Computed values

Calculations on CsAuMnTe2 [Cmme] with r²SCAN+rVV10 (remark: not the ground state) yield a volume of the unit cell (20 atoms) of 681.1 Å³ and a volume per atom of 34.06 Å³.
Calculations on AgCu2 [I4/mmm] with optB88-vdW yield a volume of the unit cell of 83.48 Å³ and a number of atoms in the cell of 6.
With PBE, we obtain for CaMgSi [P4/nmm] a volume of the unit cell of 140.6 Å³, a number of atoms in the cell of 6 and a volume per atom of 23.43 Å³.
Calculations on PbTaNO2 [P4/mmm] with r²SCAN yield a volume of the unit cell of 66.84 Å³ and a number of formula units Z of 1.
Calculations on Co2MgSi [Fm-3m] with r²SCAN yield a volume of the unit cell (16 atoms) of 179.1 Å³.
With PBE, we obtain for Sc3Cd [P63/mmc] a volume of the unit cell of 185.2 Å³ and a number of formula units Z of 2.
With SCAN, we obtain for galena (PbS) [Fm-3m] a volume of the unit cell (Z = 4) of 210.1 Å³.
Calculations on Tl2Mo4O13 [P31c] with r²SCAN+U yield a volume of the unit cell (38 atoms) of 663.9 Å³.